| crystal | symmetry | case | theory | remark | formation energy [eV per atom] | measured |
|---|---|---|---|---|---|---|
| NaCd2GaSe3S | Cm | - | PET-MAD-S 1.6 (machine-learned potential) | - | -0.91 | - |
| KC4O3SF9 | P-1 | - | r²SCAN+rVV10 | - | -1.66 | - |
| rhombohedral Ta3WS6 | R3 | - | DFT (PBEsol) | - | -0.89 | - |
| rhombohedral CdZn4Te5 | R-3m | - | r2SCAN meta-GGA | - | -0.25 | - |
| La3ScO6 | Cmc21 | - | r2SCAN meta-GGA | - | -3.70 | - |
| monoclinic Rb2ZrTe3 | P21/c | - | r²SCAN+rVV10 | - | -1.22 | - |
| monoclinic Na2ZnGe2S6 | Cc | - | HSE06 hybrid DFT | - | -0.81 | - |
| monoclinic Ba5SrAuScHf2Ti2O18 | Cm | - | r2SCAN meta-GGA | - | -3.10 | - |
| Tl3Se2F | C2/c | - | r²SCAN+rVV10 | - | -0.84 | - |
| orthorhombic KIn(TeO3)2 | Pnma | - | BLYP | - | -1.33 | - |
| LaCu0.5Ga0.5O3 | R-3c | random alloy | r2SCAN meta-GGA | The cell didn't keep the structure that is given, since the atoms of one kind of site moved 0.19 Å together, so its values are those of a distorted form | -2.60 | - |
| rhombohedral Mg2BiN | R-3m | - | r2SCAN meta-GGA | - | -0.62 | - |
| NaBaP3O9 | P212121 | - | optB88-vdW | - | -2.57 | - |
| hexagonal RbAuTe | P63/mmc | - | r²SCAN+rVV10 | - | -0.74 | - |
| monoclinic Ba2InAsO | P21/m | - | r²SCAN+rVV10 | - | -1.67 | - |
| MgCaAuAg | F-43m | - | DFT (PBEsol) | - | -0.46 | - |
| triclinic C9H11FN2O3 | P-1 | - | r²SCAN+rVV10 | - | -0.40 | - |
| tetragonal CdCo2P2 | I4/mmm | - | r2SCAN meta-GGA | - | -0.26 | - |
| Ca2MgNi2 | Immm | - | r2SCAN meta-GGA | - | -0.09 | - |
| tetragonal TaCo4Al5 | P4/mmm | - | DFT-LDA | doubtful: it includes the strain energy of another functional's geometry | -0.59 | - |
| triclinic GaCl2F | P-1 | - | r²SCAN+rVV10 | - | -1.88 | - |
| monoclinic dipotassium disilicate | Cc | - | HSE06 hybrid DFT | - | -2.61 | formation enthalpy = -2508.7 kJ/mol (monoclinic, 298 K) |
| MgTa4VO12 | P1 | - | r²SCAN+U | - | -3.07 | - |
| orthorhombic NaMn2VF8 | Cmmm | - | r²SCAN+U | - | -3.05 | - |